DFT results

| compound | space group | method | result |
|---|---|---|---|
| Y₃AuO | Cmcm | r²SCAN | Vzz(O) 0.79 ×10²¹ V/m²; EFG asymmetry parameter η at the O site 0.63; magnitude of the O quadrupole coupling constant 0.487 MHz; highest nuclear quadrupole resonance frequency of oxygen 0.137 MHz |
| Y3RhPt2In2Sn | Amm2 | r²SCAN | Vzz(Sn) -2.87 ×10²¹ V/m²; EFG asymmetry parameter η at the Sn site 0.22 |
| Pb5V3O12Cl | P63/m | r²SCAN | Vzz(V) -2.47 ×10²¹ V/m²; EFG asymmetry parameter η at the V site 0.02; magnitude of the V quadrupole coupling constant 3.10 MHz; highest nuclear quadrupole resonance frequency of vanadium 0.665 MHz; Vzz(Cl) 0.106 ×10²¹ V/m²; EFG asymmetry parameter η at the Cl site 0.00 |
| YGe | Pnma | r²SCAN | Vzz(Y) -1.76 ×10²¹ V/m²; EFG asymmetry parameter η at the Y site 0.96; Vzz(Ge) -10.0 ×10²¹ V/m²; EFG asymmetry parameter η at the Ge site 0.14; magnitude of the Ge quadrupole coupling constant 47.5 MHz; highest nuclear quadrupole resonance frequency of germanium 7.90 MHz |
| Bi₆AsO₁₂ | R-3 | r²SCAN | Vzz(Bi) 18.0 ×10²¹ V/m²; EFG asymmetry parameter η at the Bi site 0.96; magnitude of the Bi quadrupole coupling constant 184 MHz; highest nuclear quadrupole resonance frequency of bismuth 28.2 MHz; Vzz(As) 0.58 ×10²¹ V/m²; EFG asymmetry parameter η at the As site 0.00 |
| SrCoGa₄ | Pmma | r²SCAN | Vzz(Sr) -3.40 ×10²¹ V/m²; EFG asymmetry parameter η at the Sr site 0.80; magnitude of the Sr quadrupole coupling constant 25.1 MHz; highest nuclear quadrupole resonance frequency of strontium 3.96 MHz; Vzz(Co) -0.75 ×10²¹ V/m²; EFG asymmetry parameter η at the Co site 0.38 |
| Y3IrGa5 | P-62m | r²SCAN | Vzz(Y) -3.58 ×10²¹ V/m²; EFG asymmetry parameter η at the Y site 0.80 |
| CrVO4-type titanium(III) phosphate | Cmcm | r²SCAN+U | Vzz(Ti) -4.54 ×10²¹ V/m²; EFG asymmetry parameter η at the Ti site 0.54; magnitude of the Ti quadrupole coupling constant 27.1 MHz; highest nuclear quadrupole resonance frequency of titanium 5.64 MHz; Vzz(P) 0.59 ×10²¹ V/m²; EFG asymmetry parameter η at the P site 0.99 |
| Ag₅SeF₂ | Cm | r²SCAN | Vzz(Se) 11.2 ×10²¹ V/m²; EFG asymmetry parameter η at the Se site 0.21; Vzz(F) 3.65 ×10²¹ V/m²; EFG asymmetry parameter η at the F site 0.65 |
| GdCu5 | P6/mmm | r²SCAN | Vzz(Gd) 11.8 ×10²¹ V/m²; EFG asymmetry parameter η at the Gd site 0.00; magnitude of the Gd quadrupole coupling constant 362 MHz; highest nuclear quadrupole resonance frequency of gadolinium 181 MHz |
| ZrSn₂F₈ | C2/m | r²SCAN+rVV10 | Vzz(Zr) 2.04 ×10²¹ V/m²; EFG asymmetry parameter η at the Zr site 0.49; magnitude of the Zr quadrupole coupling constant 8.69 MHz; highest nuclear quadrupole resonance frequency of zirconium 2.50 MHz; Vzz(Sn) -23.4 ×10²¹ V/m²; EFG asymmetry parameter η at the Sn site 0.17 |
| Sr₂Pt₄AuSi₃ | P-4m2 | r²SCAN | Vzz(Sr) 2.35 ×10²¹ V/m²; EFG asymmetry parameter η at the Sr site 0.25; magnitude of the Sr quadrupole coupling constant 17.4 MHz; highest nuclear quadrupole resonance frequency of strontium 2.88 MHz |
| Mg₄Ir₂InSn | P-6m2 | r²SCAN | Vzz(In) 28.8 ×10²¹ V/m²; EFG asymmetry parameter η at the In site 0.00; magnitude of the In quadrupole coupling constant 537 MHz; highest nuclear quadrupole resonance frequency of indium 89.5 MHz; Vzz(Sn) 34.4 ×10²¹ V/m²; EFG asymmetry parameter η at the Sn site 0.00 |
| Pd₆In₂B | P4/mmm | r²SCAN | Vzz(In) 0.69 ×10²¹ V/m²; EFG asymmetry parameter η at the In site 0.00; magnitude of the In quadrupole coupling constant 12.9 MHz; highest nuclear quadrupole resonance frequency of indium 2.15 MHz; Vzz(B) -0.28 ×10²¹ V/m²; EFG asymmetry parameter η at the B site 0.00 |
| Sc₂TiRh₃ | P4/mmm | r²SCAN | Vzz(Sc) -1.16 ×10²¹ V/m²; EFG asymmetry parameter η at the Sc site 0.00; magnitude of the Sc quadrupole coupling constant 6.15 MHz; highest nuclear quadrupole resonance frequency of scandium 1.32 MHz; Vzz(Ti) 0.23 ×10²¹ V/m²; EFG asymmetry parameter η at the Ti site 0.00 |
| Tl₂GaF₅ | Cmcm | r²SCAN | Vzz(Tl) 6.31 ×10²¹ V/m²; EFG asymmetry parameter η at the Tl site 0.32; Vzz(Ga) 7.71 ×10²¹ V/m²; EFG asymmetry parameter η at the Ga site 0.00; magnitude of the Ga quadrupole coupling constant 31.9 MHz; highest nuclear quadrupole resonance frequency of gallium 15.9 MHz |
| CH₅B₉Br₅Cs | P4/nmm | r²SCAN+rVV10 | Vzz(Cs) -0.54 ×10²¹ V/m²; EFG asymmetry parameter η at the Cs site 0.00; magnitude of the Cs quadrupole coupling constant 0.045 MHz; highest nuclear quadrupole resonance frequency of cesium 0.010 MHz; Vzz(C) -0.29 ×10²¹ V/m²; EFG asymmetry parameter η at the C site 0.00 |
| PuBO₃ | P2₁/m | r²SCAN+U | Vzz(B) 2.68 ×10²¹ V/m²; EFG asymmetry parameter η at the B site 0.02; magnitude of the B quadrupole coupling constant 2.63 MHz; highest nuclear quadrupole resonance frequency of boron 1.31 MHz |
| LaAsS₃ | Pna2₁ | r²SCAN | Vzz(La) -6.68 ×10²¹ V/m²; EFG asymmetry parameter η at the La site 0.41; magnitude of the La quadrupole coupling constant 33.3 MHz; highest nuclear quadrupole resonance frequency of lanthanum 7.01 MHz; Vzz(As) -12.2 ×10²¹ V/m²; EFG asymmetry parameter η at the As site 0.24 |
| CaLa₃Pd₈ | R3m | r²SCAN | Vzz(Ca) -0.18 ×10²¹ V/m²; EFG asymmetry parameter η at the Ca site 0.00; magnitude of the Ca quadrupole coupling constant 0.180 MHz; highest nuclear quadrupole resonance frequency of calcium 0.039 MHz |
| C₇H₅LaO₇S | P-1 | r²SCAN+rVV10 | Vzz(La) -7.43 ×10²¹ V/m²; EFG asymmetry parameter η at the La site 0.62; magnitude of the La quadrupole coupling constant 37.0 MHz; highest nuclear quadrupole resonance frequency of lanthanum 7.61 MHz; Vzz(S) -3.87 ×10²¹ V/m²; EFG asymmetry parameter η at the S site 0.39 |
| Y₇GaS₅ | Cmcm | r²SCAN | Vzz(Ga) -2.68 ×10²¹ V/m²; EFG asymmetry parameter η at the Ga site 0.92; magnitude of the Ga quadrupole coupling constant 11.1 MHz; highest nuclear quadrupole resonance frequency of gallium 6.28 MHz |
| magnesium hexafluoroantimonate (MgSb₂F₁₂) | P-1 | r²SCAN+rVV10 | Vzz(Mg) -0.35 ×10²¹ V/m²; EFG asymmetry parameter η at the Mg site 0.73; magnitude of the Mg quadrupole coupling constant 1.68 MHz; highest nuclear quadrupole resonance frequency of magnesium 0.466 MHz; Vzz(Sb) 5.31 ×10²¹ V/m²; EFG asymmetry parameter η at the Sb site 0.22 |
| TlMgUBr₆ | P-31c | r²SCAN+U | Vzz(Tl) -1.74 ×10²¹ V/m²; EFG asymmetry parameter η at the Tl site 0.00; Vzz(Mg) -0.122 ×10²¹ V/m²; EFG asymmetry parameter η at the Mg site 0.00; magnitude of the Mg quadrupole coupling constant 0.586 MHz; highest nuclear quadrupole resonance frequency of magnesium 0.176 MHz |